With HSE06 with spin–orbit coupling, we obtain for the interface of In$_{0.6875}$Ga$_{0.3125}$P with In$_{0.75}$Ga$_{0.25}$As grown on InP(001) a conduction band offset E$_c$(In$_{0.75}$Ga$_{0.25}$As) − E$_c$(In$_{0.6875}$Ga$_{0.3125}$P) of -0.505 eV, a valence band offset E$_v$(In$_{0.6875}$Ga$_{0.3125}$P) − E$_v$(In$_{0.75}$Ga$_{0.25}$As) of -0.376 eV, a theoretical bandgap of In$_{0.6875}$Ga$_{0.3125}$P of 1.329 eV and a theoretical bandgap of In$_{0.75}$Ga$_{0.25}$As of 0.448 eV.
Calculations on GaAs/Al0.25Ga0.75As0.4375P0.5625 on GaAs(110) with HSE06 with spin–orbit coupling yield a conduction band offset E$_c$(Al$_{0.25}$Ga$_{0.75}$As$_{0.4375}$P$_{0.5625}$) − E$_c$(GaAs) of 0.283 eV, a valence band offset E$_v$(GaAs) − E$_v$(Al$_{0.25}$Ga$_{0.75}$As$_{0.4375}$P$_{0.5625}$) of 0.329 eV, a theoretical bandgap of GaAs of 1.304 eV and a theoretical bandgap of Al$_{0.25}$Ga$_{0.75}$As$_{0.4375}$P$_{0.5625}$ of 1.915 eV.
With HSE06 with spin–orbit coupling, we obtain for the interface of Zn$_{0.375}$Cd$_{0.625}$Se with Zn$_{0.5625}$Cd$_{0.3125}$Mg$_{0.125}$Se$_{0.375}$Te$_{0.625}$ grown on InP(001) a conduction band offset E$_c$(Zn$_{0.5625}$Cd$_{0.3125}$Mg$_{0.125}$Se$_{0.375}$Te$_{0.625}$) − E$_c$(Zn$_{0.375}$Cd$_{0.625}$Se) of 0.647 eV, a valence band offset E$_v$(Zn$_{0.375}$Cd$_{0.625}$Se) − E$_v$(Zn$_{0.5625}$Cd$_{0.3125}$Mg$_{0.125}$Se$_{0.375}$Te$_{0.625}$) of -0.632 eV, a theoretical bandgap of Zn$_{0.375}$Cd$_{0.625}$Se of 1.62 eV and a theoretical bandgap of Zn$_{0.5625}$Cd$_{0.3125}$Mg$_{0.125}$Se$_{0.375}$Te$_{0.625}$ of 1.63 eV.
Calculations on the interface of Al$_{0.125}$Ga$_{0.875}$As$_{0.1875}$Sb$_{0.8125}$ with InAs grown on InAs(110) with HSE06 with spin–orbit coupling yield a conduction band offset E$_c$(InAs) − E$_c$(Al$_{0.125}$Ga$_{0.875}$As$_{0.1875}$Sb$_{0.8125}$) of -0.748 eV, a valence band offset E$_v$(Al$_{0.125}$Ga$_{0.875}$As$_{0.1875}$Sb$_{0.8125}$) − E$_v$(InAs) of 0.494 eV, a theoretical bandgap of Al$_{0.125}$Ga$_{0.875}$As$_{0.1875}$Sb$_{0.8125}$ of 0.554 eV and a theoretical bandgap of InAs of 0.300 eV.